DFT results

Within r2SCAN with spin–orbit coupling, n-type carriers in Cu<sub>2</sub>MgSnTe<sub>4</sub> [I-42m] (remark: The undoped crystal's own electrons and holes change the coefficient by 10 μV/K or more up to 10¹⁹ per cm³ at 600 K and up to 10²⁰ at 900 K, and the second set's often at heavier doping and lower temperature too. Those values hang on the gap, and on giving electrons and holes the same relaxation time. r2SCAN usually makes a gap too narrow. HSE06 gives these bands a gap of 0.75 eV) is found to have a 300 K Seebeck coefficient when doped to 1e+18 carriers per cubic centimeter of -387 uV/K, a 300 K Seebeck coefficient when doped to 1e+19 carriers per cubic centimeter of -207 uV/K, a 300 K Seebeck coefficient when doped to 1e+20 carriers per cubic centimeter of -74 uV/K and a 300 K Seebeck coefficient when doped to 1e+21 carriers per cubic centimeter of -36 uV/K.
Within GGA-PBEsol, PbTi<sub>2</sub>O<sub>5</sub> [Pmmn] (1.5 GPa) is found to have a volume per atom of 13 A^3/atom.
MgRh<sub>2</sub>IrO<sub>6</sub> [R3] (absolute temperature 300 K) was studied in r²SCAN, where its size of cubic forces relative to harmonic forces in per cent for classical thermal motion equals 14, its 4ph percentage of the scattering rate of heat-carrying modes equals 3 and its coherence contribution to lattice thermal conductivity in percent equals 1.
Within HSE, Sc<sub>4</sub>As<sub>3</sub>Se [Pm-3m] is found to have a minimum optical phonon frequency ω<sub>min</sub> at the Γ point (imaginary modes negative) of 105.4 cm⁻¹.